First-principles data

We ran DFT-r2SCAN on CaPbV2O8 (I-4m2) and found that its crystallographic density D$_x$ is 5.06 g/cm³, its decomposition energy ΔE$_d$ (compound minus competing phases) is 110 meV/atom and its cohesive energy (E$_{coh}$) is 5.36 eV per atom.
When LiUN$_2$ (lithium uranium nitride) (I4$_1$/amd) is calculated with DFT-r2SCAN, the crystallographic density D$_x$ is 8.49 g/cm³, the decomposition energy ΔE$_d$ (compound minus competing phases) is -55 meV/atom and the cohesive energy (E$_{coh}$) is 5.58 eV per atom.
We ran DFT-r2SCAN on Ni5GeP (P4/mmm) and found that its crystallographic density D$_x$ is 8.36 g/cm³, its decomposition energy ΔE$_d$ (compound minus competing phases) is -14 meV/atom, its cohesive energy (E$_{coh}$) is 4.76 eV per atom and its DOS(E$_F$) is 0.59 per eV per atom.
We ran DFT-PBEsol on AgC$_{12}$La$_{20}$Mn$_8$Sb$_7$ (Fm-3m) and found that its crystallographic density D$_x$ is 6.82 g/cm³, its decomposition energy ΔE$_d$ (compound minus competing phases) is -4 meV/atom and its DOS(E$_F$) is 0.53 per eV per atom.